HSE06 predicts that Si_Ga in GaAl₃N₄ (No. 8) has a transition level above valence band (+1/0) of 4.84 eV and a transition level below conduction band (+1/0) of 0.05 eV. r²SCAN predicts that Ti₂PdPtGe₂ (No. 6) has an energy above hull of 33 meV/atom, a cohesive energy of 5.31 eV/atom, a density of 8.63 g/cm³ and a formation energy with spin-orbit coupling of -0.821 eV/atom. When RuO2 (P42/mnm) is measured, the density is 7.05 g/cm³ and the cohesive energy is 5.02 eV per atom (heats of formation). r²SCAN gives RuO₂ (ruthenium dioxide) (No. 136) a density of 7.03 g/cm³, an energy above competing phases of -208 meV/atom, a cohesive energy of 5.19 eV/atom and a states at Fermi level of 0.38 per eV per atom. r2SCAN+rVV10 predicts that amorphous Ge₆Te₃₇Se₅₇ (at.%) (remark: a learned potential made the glass) has a harmonic heat capacity (500 K) of 0.255 J/(g K) and a harmonic heat capacity (600 K) of 0.256 J/(g K). rVV10 predicts that W₃Te₅Se (No. 8) (remark: doubtful) has an electron effective mass of 0.73 electron masses. r2SCAN+rVV10 predicts that Pm-3m Mg3NF3(100) on F-43m ZnTe(110) has a work of separation of 0.46 J/m², a shortest distance across of 2.10 Å and an interface dipole of -1.56 eV. HSE06 gives Cu4B4TeSe7 (P1) an electronic permittivity of 7.85, a lowest optical vibration at Γ of 67 cm⁻¹ and a highest vibration at Γ, with the longitudinal shift of 646 cm⁻¹. r2SCAN+rVV10 gives KNa2AuS2 (Pnnm) a hole mass (along a) of 0.63 m_e, a hole mass (along b) of 3.9 m_e and a hole mass (along c) of 12 m_e. r2SCAN+rVV10 with independent particles and HSE06's gap, where absorption reaches 1 per μm predicts that CaMg₂Bi₂ (No. 164) (geometry optimized at the r²SCAN+rVV10 level) has a calculated optical gap of 1.29 eV. r2SCAN+rVV10 gives KLaTe₂ (No. 166) a rms displacement along one axis at 0 K (K) of 0.065 Å, a rms displacement along one axis at 0 K (La) of 0.039 Å and a rms displacement along one axis at 0 K (Te) of 0.042 Å. HSE06 predicts that KHg2RhF8 (P2/m) has a calculated least direct gap of 2.60 eV, a calculated band gap with spin-orbit coupling of 2.53 eV and a calculated least direct gap with spin-orbit coupling of 2.55 eV. Boltzmann equation in r2SCAN, with Ag's mass set to 23 gives AgTa₃O₈ (No. 14) (temperature: 300, mass of: Ag, mass: 23.0) a share of the lattice thermal conductivity that is tunnelling between modes at 300 K by the Boltzmann equation in r2SCAN, with one element's mass changed of 22.15 %, a share of the heat-carrying phonons' scattering that is by four-phonon collisions at 300 K by the Boltzmann equation in r2SCAN, with one element's mass changed of 4.8 %, a free path beyond which half of the heat is carried at 300 K by the Boltzmann equation in r2SCAN, with one element's mass changed of 24.5 nm, a lattice thermal conductivity along a at 300 K by the Boltzmann equation in r2SCAN, with one element's mass changed of 2.40 W/(m K), a lattice thermal conductivity along b at 300 K by the Boltzmann equation in r2SCAN, with one element's mass changed of 3.87 W/(m K) and a lattice thermal conductivity along c at 300 K by the Boltzmann equation in r2SCAN, with one element's mass changed of 2.12 W/(m K).